[GGA-PBE] LaO2SeTi (P4/mmm, #123): unit cell volume = 82.86 Å³, number of formula units Z = 1
[EAM (force field)] Co5Fe2 (I4/mmm, #139): unit cell volume (Z = 2) = 158.0 Å³, volume per atom = 11.28 Å³